First-principles data

[DFT (r2SCAN)] double perovskite La2MgPtO6: volume of the conventional unit cell = 249.6 Å³, number of formula units Z = 2
[DFT (PBE)] PtNiGeSi (Pm): volume of the conventional unit cell (8 atoms) = 116.8 Å³
[DFT (PBEsol)] cubic RuRhAgCu (F-43m, no. 216): volume of the conventional unit cell (Z = 4) = 221.7 Å³, volume per atom = 13.86 Å³
[DFT (r2SCAN)] Ca2LaN2 (R-3m): volume of the conventional unit cell (hexagonal axes) = 334.3 Å³, number of formula units Z = 3, volume per atom = 22.29 Å³
[DFT (r2SCAN)] tetragonal BaSr2Fe2O6 (I4/mmm, no. 139) (remark: not the ground state): volume of the conventional unit cell = 317.7 Å³, number of atoms in the cell = 22
[DFT (r2SCAN)] tetragonal NiPtAl2 (P4/mmm, no. 123): volume of the conventional unit cell = 52.28 Å³, number of formula units Z = 1
[DFT (PBEsol)] orthorhombic Ni4V2Ge5 (Ibam, no. 72): volume of the conventional unit cell (Z = 4) = 589.5 Å³, volume per atom = 13.40 Å³
[DFT (r2SCAN)] orthorhombic Li5Zn2Ni3In5O15 (Cmcm, no. 63): volume of the conventional unit cell = 1247 Å³, number of formula units Z = 4
[DFT (LDA)] tetragonal Fe2B: volume of the conventional unit cell = 98.76 Å³, number of atoms in the cell = 12
[rev-vdW-DF2] orthorhombic La4AuO4I3 (Amm2, no. 38): volume of the conventional unit cell (Z = 2) = 579.8 Å³
[DFT (r2SCAN)] Zn2SnMg2Se5 (I4mm): volume of the conventional unit cell = 428.3 Å³, number of formula units Z = 2
[PET-OMat-S (machine-learned potential)] MgAu2O4 (I41/a): volume of the conventional unit cell = 343.6 Å³, number of formula units Z = 4
[PET-OMat-S (machine-learned potential)] Ag3TeSe3Br (R3m): volume of the conventional unit cell (hexagonal axes, Z = 3) = 709.4 Å³
[DFT (r2SCAN)] hexagonal Ti2BeB3 (P6/mmm, no. 191): volume of the conventional unit cell = 109.0 Å³, number of atoms in the cell = 12, volume per atom = 9.080 Å³
[PET-OMat-S (machine-learned potential)] tetragonal AgInS2: volume of the conventional unit cell = 403.6 Å³, number of formula units Z = 4
[SevenNet-l3i5 (machine-learned potential)] BaSrCuO3 (Pmmn): volume of the conventional unit cell = 195.7 Å³, number of atoms in the cell = 12, volume per atom = 16.31 Å³